According to r²SCAN with HSE06 band edges, a Se_{S} center in Ir2S3 [#60] (site 8d at 0.15 0.11 0.39, in the growth that favours it most) has a formation energy at the VBM for charge state 0 of 0.24 eV.